Simulation summary

At the r2SCAN level, a W3FeB3(114) slab in Cmcm, orthorhombic shows a surface energy of 3.09 J/m².
At the r2SCAN level, the (110) surface of Ca2HfO4 in Pbam shows a surface energy of 1.29 J/m².
At the r2SCAN level, the (10-12) surface of Ti3C2P in P63/mmc shows a surface energy of 2.18 J/m².
According to r2SCAN, an YAl3N4(010) slab in Cm, monoclinic has a surface energy of 1.22 J/m².
At the r2SCAN level, a BaLaBiZnO6(111) slab in Pc, monoclinic shows a surface energy of 1.04 J/m².
According to r2SCAN, the (10-10) surface of WC-type VN in P-6m2 has a surface energy of 3.50 J/m².
According to LDA, a CaTl2Br4(100) slab in C2/m, monoclinic (t_film = 12.2 Å) (remark: doubtful: it includes the strain energy of another functional's geometry) has a surface energy of 0.10 J/m².
According to HISS, the (100) surface of Ga3NAsSb in Imm2 (5.6 Å film) (remark: doubtful: it includes the strain energy of another functional's geometry) has a surface energy of 0.58 J/m².
At the PBEsol level, a V2CuGa(001) slab in P21/m, monoclinic (t_film = 8.3 Å) shows a surface energy of 1.30 J/m².
At the r2SCAN level, a LaScPd2Ga2(10-10) slab in P-3m1, trigonal (t_film = 11.5 Å) shows a surface energy of 1.55 J/m².
According to r²SCAN+rVV10, a BaSrSiO4(001) slab in P21/m, monoclinic has a surface energy of 0.81 J/m².
At the r2SCAN level, a KLaSn3Se5(10-17) slab in R3m, rhombohedral (remark: perhaps lowered by a distortion) shows a surface energy of 0.28 J/m².
According to r2SCAN, a tetracyanoethylene(20-1) slab in P42/mnm, tetragonal has a surface energy of 0.09 J/m².
According to PBEsol, a FeCoSn2(100) slab in P2/m, monoclinic has a surface energy of 1.44 J/m².
At the r²SCAN+rVV10 level, the (001) surface of CuAsTeSe in Pnma shows a surface energy of 0.15 J/m².
According to r²SCAN+U, the (01-12) surface of SrBiFeTiO6 in R3 has a surface energy of 0.92 J/m².
At the r2SCAN level, a SrPt2Ge2(102) slab in I4/mmm, tetragonal shows a surface energy of 0.81 J/m².
According to r2SCAN, a Zn2PtO4(11-1) slab in Cm, monoclinic (remark: may be polar) has a surface energy of 1.54 J/m².
According to PBEsol, a Zr4AlN2(130) slab in Cmcm, orthorhombic has a surface energy of 1.80 J/m².
According to r2SCAN, a TiWP2(013) slab in Imm2, orthorhombic has a surface energy of 2.23 J/m².
At the r²SCAN+rVV10 level, an ordered Hg0.5Cd0.5Se(100) slab in Pmn21, orthorhombic (top layer HgCdSe2, then HgCdSe2) shows a surface energy of 0.35 J/m².
At the r2SCAN level, a La6Ni23(311) slab in Fm-3m, cubic shows a surface energy of 1.55 J/m².
According to r2SCAN, the (32-51) surface of Mg4Zn12TeS15 in R3m (remark: perhaps lowered by a distortion) has a surface energy of 0.73 J/m².
At the r2SCAN level, the (101) surface of TbCoC in P42/mmc shows a surface energy of 1.85 J/m².
According to HISS, the (110) surface of La4As2TeS in Imma (6.1 Å film) (remark: doubtful: it includes the strain energy of another functional's geometry) has a surface energy of 0.58 J/m².
According to PBEsol, a trirutile zinc tantalate(100) slab (t_film = 9.5 Å) has a surface energy of 1.01 J/m².
According to r2SCAN, a Co7Al3(010) slab in C2/m, monoclinic has a surface energy of 2.26 J/m².
According to r2SCAN, the (0001) surface of ZrTaB4 in P6/mmm has a surface energy of 3.18 J/m².
At the r²SCAN+rVV10 level, a KSrN4(001) slab in C2/m, monoclinic shows a surface energy of 0.55 J/m².
According to r2SCAN, a wurtzite boron arsenide(11-20) slab in P63mc, hexagonal (top layer BAs, then BAs) has a surface energy of 1.32 J/m².
At the r²SCAN+rVV10 level, a BaSr2SnO(110) slab in P4/mmm, tetragonal (top layer a half layer of Sr, then BaSnO) shows a surface energy of 0.69 J/m².
At the r2SCAN level, a wurtz-kesterite Li2ZnSnSe4(032) slab shows a surface energy of 0.36 J/m².